At the DFT-r2SCAN level, EuPdZn [Pnma, orthorhombic] shows a resistivity–mean free path product along the worst axis of 22.4 ×10⁻¹⁶ Ω m² and a current spin polarisation P of -27 %. At the r2SCAN+rVV10 level, Bi₅S₈ [F-43m, cubic] shows an electron occupation of the 6s subshell per bismuth atom of 1.9, a bismuth 6s band centre (filled states only, Fermi level at zero) of -10.08 eV, an electron occupation of the 6p subshell per bismuth atom of 2.2, an electron occupation of the 3p subshell per sulfur atom of 4.6 and a sulfur 3p band centre (filled states only, Fermi level at zero) of -2.21 eV.